r2SCAN with HSE06 band edges run on Lu3AlO6 (Cmc21), Al self-interstitial (Al_i), growth conditions most conducive to defect formation finished: formation energy with Fermi level at valence band top (charge +3) = -6.23 eV, formation energy with Fermi level at valence band top (charge +1) = 1.93 eV, formation energy with Fermi level at valence band top (charge 0) = 7.02 eV, formation energy with Fermi level at valence band top (charge -1) = 12.99 eV
DFT-r2SCAN run on SrAgInSn2 (I-4m2) finished: unscreened plasma energy of free electrons = 3.13 eV, least unscreened plasma energy over polarisations = 2.98 eV, lowest plasmon = 11.39 eV, sunlight absorbed by an opaque piece = 44 %, daylight through a 10 nm film = 18 %, width of hyperbolic range = 0.00 eV
DFT-HSE06 run on KGaUBr6 (P-31c) finished: sizes of the largest moments within atomic spheres (U) = 1.95 μB
r2SCAN+rVV10 run on C12H10Cd2N16 (P-1) finished: elastic constant (C45) = 1.5 GPa, elastic constant (C46) = -0.1 GPa, elastic constant (C56) = -0.5 GPa